{"formula": "tetragonal CaWO4", "xc": "r²SCAN", "total magnetic moment per atom [μB per atom]": 0.0}
{"formula": "La4RuGa3 intermetallic", "sg": "Pmm2", "xc": "r²SCAN", "total magnetic moment per atom [μB per atom]": 0.1}
{"formula": "alpha-Sr2CrO4", "sg": "I4/mmm", "case": "spins parallel", "xc": "GGA-PBEsol", "total magnetic moment per atom [μB per atom]": 0.3}
{"formula": "lanthanum cobalt nickel silicide LaCoNiSi2", "sg": "I-4m2", "xc": "r²SCAN", "total magnetic moment per atom [μB per atom]": 0.3}